First-principles data

Task: estimate the VASP (PBEsol, Makov-Payne) result for Nb–V<sub>O</sub>–La complex (threefold O site) in HfO<sub>2</sub> at Δμ(O) = −3 eV.
Answer: thermal depth of the first trapped electron 1.78 eV, first-electron relaxation energy 0.903 eV, U_eff 0.454 eV and BE 1.08 eV